Computed values

Crystal; Space group; Method; Remark; Result
CdSnPAs; R3m, No. 160; PET-OMat-S (machine-learned potential); -; "unit cell volume (hexagonal axes) 339.4 Å³; number of atoms in the cell 12"
CdO; P42/mnm, No. 136; PBE; -; volume of the unit cell (Z = 4) 140.8 Å³
Fe3PdC; Pm-3m, No. 221; rVV10; -; "unit cell volume 57.44 Å³; number of atoms in the cell 5"
BaSrUCoO6; F-43m, No. 216; MACE-MPA-0 (machine-learned potential); -; "cell volume 590.6 Å³; number of formula units Z 4; volume per atom 14.77 Å³"
Li2BiPuS4; P2/m, No. 10; r2SCAN; -; "conventional cell volume 172.7 Å³; number of formula units Z 1"
Ca2PtAu; P21/m, No. 11; PET-MAD-S 1.6 (machine-learned potential); -; unit cell volume (Z = 2) 192.1 Å³
Hf3CdB4; P-6m2; r2SCAN; -; unit cell volume (8 atoms) 103.0 Å³
Tm3ScNi8Sn4; Pmm2, No. 25; r2SCAN; -; unit-cell volume (16 atoms) 266.2 Å³
HfZr3Si4; Pmmm, No. 47; PBEsol; -; "unit cell volume 139.0 Å³; number of formula units Z 1"
InAlO3; Cm, No. 8; SevenNet-l3i5 (machine-learned potential); -; "conventional cell volume (Z = 4) 236.4 Å³; volume per atom 11.82 Å³"
YIn(AsO4)2; I-4m2; r2SCAN; -; "cell volume (24 atoms) 303.1 Å³; volume per atom 12.63 Å³"
SrCuMnGe2; C2, No. 5; r2SCAN; "not the ground state; doubtful"; "unit cell volume 585.3 Å³; number of formula units Z 6"
Ta3Nb2B6; Cmmm; r2SCAN; -; "unit cell volume (Z = 2) 235.4 Å³; volume per atom 10.70 Å³"
ordered Sr0.5Ca0.5Zr0.5Ti0.5O3; P42/m, No. 84; rigid-ion Morse (force field); -; "cell volume V 253.9 Å³; number of atoms in the cell 20; volume per atom 12.70 Å³"
ordered Cu2Zn0.5Hg0.5GeSe3Te; Amm2, No. 38; PET-OMat-S (machine-learned potential); -; unit cell volume (32 atoms) 789.1 Å³
W6Al2C5; P63/mmc, No. 194; r2SCAN; -; "unit-cell volume 305.5 Å³; number of atoms in the cell 26"